First-principles data

Q: What does HSE06, with r²SCAN's spin-orbit correction give for thortveitite-type indium pyrosilicate (wavelength: 248, thickness: 2000, diameter: 80, bias: 5, gap: HSE06, bands: semilocal)?
A: The computed photodiode band gap is 4.72 eV.